Calculated properties

Formula  Symmetry  Case  Method  Result
Ga2Al6N4Sb3As  Cm  +3% uniaxial strain along [010]  DFT-PBEsol  average DOS within approximately ±0.4 eV of the Fermi level 0.230 states/eV per atom; E_strain 3.967 meV atom⁻¹; tension-positive uniaxial stress 2.418 GPa
ZrNbCo4  F-43m  -  BLYP  average DOS within approximately ±0.4 eV of the Fermi level 1.356 states/eV per atom
LaNi2In  P6_3/mmc  Sr_La, substitution level 1/8  DFT-r2SCAN  average DOS within approximately ±0.4 eV of the Fermi level 0.680 states/eV per atom
WPt  Pmma  -  WC  average DOS within approximately ±0.4 eV of the Fermi level 0.619 states/eV per atom